Calculated properties

trigonal PdIn (P3m1, no. 156) by PBEsol -> cell volume 75.11 Å³, number of atoms in the cell 4
tetragonal Ti2ZrNi (P4/mmm, no. 123) by r2SCAN+rVV10 -> cell volume V (Z = 1) 65.59 Å³, volume per atom 16.40 Å³
ZrGe2Si3N8 (Pm) by PBEsol -> conventional cell volume (14 atoms) 168.8 Å³
tetragonal GeRuSiO6 (P-421m, no. 113) by r²SCAN -> unit-cell volume (Z = 8) 665.3 Å³
tetragonal KMg2GaO4 (I-42m, no. 121) by r²SCAN -> unit cell volume (Z = 2) 208.7 Å³
tetragonal CaBe2Ge2 (P4/nmm, no. 129) by r²SCAN -> cell volume (10 atoms) 158.5 Å³
tetragonal CoIr3 (I4/mmm, no. 139) by PET-OMat-S (machine-learned potential) -> unit-cell volume (8 atoms) 109.0 Å³
cubic Ga2Si2O5 (Fm-3m, no. 225) by HSE06 -> unit-cell volume 2750 Å³, number of formula units Z 16, volume per atom 19.10 Å³
Ti3WN6 (Cmc21) by r²SCAN -> volume of the unit cell 440.3 Å³, number of atoms in the cell 40, volume per atom 11.01 Å³
monoclinic Zr6Cu2PN (C2/m, no. 12) by PBEsol -> cell volume 350.8 Å³, number of formula units Z 2
triclinic Na2MgBeH6 (P-1, no. 2) by r²SCAN -> volume of the conventional unit cell 230.6 Å³, number of formula units Z 2
tetragonal VWO5 (I4mm, no. 107) by r²SCAN -> unit cell volume 230.0 Å³, number of formula units Z 2
tetragonal SrCdPF (P4/nmm, no. 129) by r2SCAN+rVV10 -> cell volume V 159.0 Å³, number of atoms in the cell 8
RbOsF6 (R-3m) by r2SCAN+D3(BJ) -> unit cell volume (hexagonal axes, 24 atoms) 386.1 Å³, volume per atom 16.09 Å³
rhombohedral K2SrGe4 (R3m, no. 160) by HSE06 -> unit cell volume (hexagonal axes) 646.6 Å³, number of atoms in the cell 21
tetragonal BaNi2P2 (I4/mmm, no. 139) by r²SCAN -> unit cell volume (10 atoms) 183.6 Å³
tetragonal Ba2STe (P4/mmm, no. 123) by HSE06 -> unit-cell volume 154.4 Å³, number of formula units Z 1, volume per atom 38.61 Å³
cubic TaMo3C4 (Pm-3m, no. 221) by SevenNet-0 (machine-learned potential) -> unit cell volume (8 atoms) 85.62 Å³
tetragonal La2Ir3PtGe4 (P-4m2, no. 115) by r²SCAN -> unit cell volume 188.6 Å³, number of atoms in the cell 10
cubic HfPdCdAl (F-43m, no. 216) by HSE06 -> unit cell volume (16 atoms) 283.7 Å³
CrMoO6 (Cmmm) by r²SCAN -> unit cell volume (Z = 6) 658.6 Å³
spinel LiTi2O4 (Fd-3m) by MACE-MPA-0 (machine-learned potential) -> unit cell volume (Z = 8) 601.9 Å³
orthorhombic Mo2Sn3Ge (Fmm2, no. 42) by HSEsol -> cell volume 456.6 Å³, number of formula units Z 4, volume per atom 19.02 Å³
orthorhombic SrAlGaPo4 (I222, no. 23) by r2SCAN+rVV10 -> unit cell volume 493.3 Å³, number of atoms in the cell 14